r2SCAN+rVV10, harmonic run on YB3O6 (P-1) finished: lowest optical phonon at Γ (negative if imaginary) by r2SCAN = 103 cm⁻¹, highest phonon at Γ without the LO shift by r2SCAN = 1461 cm⁻¹, lowest phonon among the waves that double the cell (negative if imaginary) by r2SCAN = 56 cm⁻¹, most imaginary phonon (negative, or 0 if there is none) by r2SCAN = 0 cm⁻¹, top of the phonon spectrum by r2SCAN = 1580 cm⁻¹, mean phonon frequency by r2SCAN = 615 cm⁻¹
r2SCAN, harmonic run on Dy2Zr2N3 (C2/m) finished: lowest optical phonon at Γ (negative if imaginary) by r2SCAN = 118 cm⁻¹, highest phonon at Γ without the LO shift by r2SCAN = 528 cm⁻¹, lowest phonon among the waves that double the cell (negative if imaginary) by r2SCAN = 63 cm⁻¹, most imaginary phonon (negative, or 0 if there is none) by r2SCAN = 0 cm⁻¹, top of the phonon spectrum by r2SCAN = 532 cm⁻¹, mean phonon frequency by r2SCAN = 281 cm⁻¹
r2SCAN+rVV10, harmonic run on Ba4Sb2Te (I-42d) finished: lowest optical phonon at Γ (negative if imaginary) by r2SCAN = 48 cm⁻¹, highest phonon at Γ without the LO shift by r2SCAN = 116 cm⁻¹, lowest phonon among the waves that double the cell (negative if imaginary) by r2SCAN = 34 cm⁻¹, most imaginary phonon (negative, or 0 if there is none) by r2SCAN = 0 cm⁻¹, top of the phonon spectrum by r2SCAN = 143 cm⁻¹, mean phonon frequency by r2SCAN = 80 cm⁻¹
r2SCAN, harmonic run on Sc9W11Ge4Si12 (Pm, no. 6), element: Ge finished: lowest optical phonon at Γ (negative if imaginary) by r2SCAN = 64 cm⁻¹, highest phonon at Γ without the LO shift by r2SCAN = 436 cm⁻¹, lowest phonon among the waves that double the cell (negative if imaginary) by r2SCAN = 40 cm⁻¹, most imaginary phonon (negative, or 0 if there is none) by r2SCAN = 0 cm⁻¹, top of the phonon spectrum by r2SCAN = 439 cm⁻¹, mean phonon frequency by r2SCAN = 239 cm⁻¹
r2SCAN+rVV10, harmonic run on AgAlTe2 (I-42d) finished: lowest optical phonon at Γ (negative if imaginary) by r2SCAN = 29 cm⁻¹, highest phonon at Γ without the LO shift by r2SCAN = 318 cm⁻¹, lowest phonon among the waves that double the cell (negative if imaginary) by r2SCAN = 27 cm⁻¹, most imaginary phonon (negative, or 0 if there is none) by r2SCAN = 0 cm⁻¹, top of the phonon spectrum by r2SCAN = 335 cm⁻¹, mean phonon frequency by r2SCAN = 145 cm⁻¹
r2SCAN, harmonic run on Sr2ZnO3 (Immm, no. 71) finished: lowest optical phonon at Γ (negative if imaginary) by r2SCAN = -69 cm⁻¹, highest phonon at Γ without the LO shift by r2SCAN = 532 cm⁻¹, lowest phonon among the waves that double the cell (negative if imaginary) by r2SCAN = 14 cm⁻¹, most imaginary phonon (negative, or 0 if there is none) by r2SCAN = -69 cm⁻¹, top of the phonon spectrum by r2SCAN = 603 cm⁻¹
r2SCAN+rVV10, harmonic run on Ba3Zn4 (Immm, no. 71) finished: lowest optical phonon at Γ (negative if imaginary) by r2SCAN = 39 cm⁻¹, highest phonon at Γ without the LO shift by r2SCAN = 142 cm⁻¹, lowest phonon among the waves that double the cell (negative if imaginary) by r2SCAN = 18 cm⁻¹, most imaginary phonon (negative, or 0 if there is none) by r2SCAN = 0 cm⁻¹, top of the phonon spectrum by r2SCAN = 142 cm⁻¹, mean phonon frequency by r2SCAN = 83 cm⁻¹